formula & symmetry & case & method & result \\
\hline
matlockite-type BaBrF & #129 & at T = 600 K & r2SCAN+rVV10 & third-order force as a percentage of the second-order force for classical thermal displacements 28; four-phonon share of heat-carrying phonon scattering in per cent 21; percentage of lattice thermal conductivity from wave-like tunnelling 10 \\
CrMoS$_{4}$ & #187 & at T = 300 K & r2SCAN+rVV10 & third-order force as a percentage of the second-order force for classical thermal displacements 12; four-phonon share of heat-carrying phonon scattering in per cent 4; percentage of lattice thermal conductivity from wave-like tunnelling 0.00 \\
ZnSnP$_{2}$ & #115 & at T = 600 K & r²SCAN & third-order force as a percentage of the second-order force for classical thermal displacements 23; four-phonon share of heat-carrying phonon scattering in per cent 30; percentage of lattice thermal conductivity from wave-like tunnelling 0.00 \\
FeSb$_{2}$Se$_{4}$ & #12 & at T = 300 K & r2SCAN+rVV10 & third-order force as a percentage of the second-order force for classical thermal displacements 22; four-phonon share of heat-carrying phonon scattering in per cent 9; percentage of lattice thermal conductivity from wave-like tunnelling 20 \\
AgNi(SO$_{4}$)$_{2}$ & #2 & at T = 300 K & r2SCAN+U & third-order force as a percentage of the second-order force for classical thermal displacements 14 \\
NiGeTeO$_{6}$ & #163 & at T = 600 K & r2SCAN+U & third-order force as a percentage of the second-order force for classical thermal displacements 16; four-phonon share of heat-carrying phonon scattering in per cent 8; percentage of lattice thermal conductivity from wave-like tunnelling 7 \\
Na$_{4}$Ga$_{3}$Ge$_{3}$O$_{12}$Cl sodalite & - & at T = 600 K & r²SCAN & third-order force as a percentage of the second-order force for classical thermal displacements 24; four-phonon share of heat-carrying phonon scattering in per cent 22; percentage of lattice thermal conductivity from wave-like tunnelling 26 \\
Y2CrSbO7 & Imma & at 600 K & r2SCAN+U & third-order force as a percentage of the second-order force for classical thermal displacements 18; four-phonon share of heat-carrying phonon scattering in per cent 20; percentage of lattice thermal conductivity from wave-like tunnelling 34 \\
Na$_{3}$Gd(CO$_{3}$)$_{3}$ & #40 & at T = 300 K & r²SCAN & third-order force as a percentage of the second-order force for classical thermal displacements 14 \\
Zn$_{4}$MnOS$_{4}$ & #8 & at T = 600 K & r²SCAN & third-order force as a percentage of the second-order force for classical thermal displacements 29; four-phonon share of heat-carrying phonon scattering in per cent 22; percentage of lattice thermal conductivity from wave-like tunnelling 6 \\
Gd2HfO5 & Pnma & at 300 K & r²SCAN & third-order force as a percentage of the second-order force for classical thermal displacements 15; four-phonon share of heat-carrying phonon scattering in per cent 3; percentage of lattice thermal conductivity from wave-like tunnelling 8 \\
LaHfSbO$_{6}$ & #149 & at T = 600 K & r²SCAN & third-order force as a percentage of the second-order force for classical thermal displacements 21; four-phonon share of heat-carrying phonon scattering in per cent 8; percentage of lattice thermal conductivity from wave-like tunnelling 11 \\